Simulation summary

Pt₂VTe₆ [C2/m, No. 12]; r2SCAN+rVV10; volume of the conventional unit cell 464.6 Å³; number of formula units Z 2
nickel monoaluminide [R-3m, No. 166]; EAM (force field); volume of the conventional unit cell (hexagonal axes, Z = 3) 73.42 Å³
Al2AsSb [P3m1]; r²SCAN; volume of the conventional unit cell 313.0 Å³; number of formula units Z 3
HfGeSiN₄ [Cc, No. 9]; PBEsol; volume of the conventional unit cell (28 atoms) 318.8 Å³